DFT results

Q: What does r²SCAN+U+rVV10 give for TlMo2O2Cl7 (P-1)?
A: The sizes of spin moments (with spin-orbit coupling, Mo) is 0.40 μB.

Q: What does DFT-r2SCAN give for Hf3ZrO8 (P-4m2) (ε_biax = -1% in the (001) plane)?
A: The strain normal to the (001) plane is 0.463 %.

Q: What does rVV10 give for YInSe2 (R3m)?
A: The volume is 29.3 Å³/atom.

Q: What does DFT-HSE06 give for Al2B3P4As (R3m)?
A: The energy of formation is -0.28 eV/atom.

Q: What does DFT-PBEsol give for a lithium-for-cadmium substitution (site 1 of 3) in Cd3Zn5Se4Te4 (Cm) (1-in-9 replacement) (remark: doubtful)?
A: The net spin moment of the cell is 0.162 μB and the largest spin moment on one atom is 0.027 μB.

Q: What does DFT-r2SCAN give for TaZn5 (Cmmm)?
A: The interband ε2 (0.5 eV) is 21, the interband ε2 (0.75 eV) is 21, the interband ε2 (1 eV) is 20, the interband ε2 (1.25 eV) is 21, the interband ε2 (1.5 eV) is 22 and the interband ε2 (2 eV) is 21.

Q: What does DFT-r2SCAN give for IrSbTe (Pca21)?
A: The computed band gap is 0.74 eV.

Task: estimate the DFT-r2SCAN result for Cs2(NO2)(NO3) (Ima2).
Answer: hole mass (along c) 11 m_e and hole mass (along b) 19 m_e

Q: What does DFT-r2SCAN give for Ru2PdNi3GeSi2 (Ama2)?
A: The lattice constant a is 7.440 Å, the lattice constant b is 10.11 Å, the lattice constant c is 5.921 Å, the density is 9.153 g/cm³, the mean distance to the nearest neighbour is 2.334 Å and the shortest distance from Pd to its first shell of neighbours is 2.529 Å.

Task: estimate the r²SCAN shifted to the HSE06 gap + spin-orbit coupling result for SrLa2Te4 (I-42d).
Answer: computed onset above band gap 0.27 eV, onset of direct absorption at 10 per μm 2.37 eV, direct absorption at 589 nm 3.7 per μm and efficiency of an ideal solar cell 0.5 μm thick by direct absorption 21.9 %

Task: estimate the DFT (LDA) result for CoIr5Si3 (I-4m2) (remark: doubtful).
Answer: net moment 0.00 μB/atom

Q: What does DFT-r2SCAN give for SmPtSn (Pnma)?
A: The volume is 22.6 Å³/atom.